Simulation summary

At the PBE level, Ge$_2$Ir$_3$NiSi$_2$ (space group #42) shows a volume of the unit cell (Z = 4) of 451.0 Å³ and a volume per atom of 14.09 Å³. According to r2SCAN, intermetallic Sc$_2$RhIr (space group #225) has a unit cell volume of 264.8 Å³ and a number of formula units Z of 4. According to r2SCAN, intermetallic SrMgAu$_2$In$_2$ (space group #164) has a unit cell volume of 145.8 Å³, a number of formula units Z of 1 and a volume per atom of 24.30 Å³. According to r2SCAN, As$_2$SeSiZn$_2$ (space group #119) has a unit cell volume (Z = 2) of 262.6 Å³.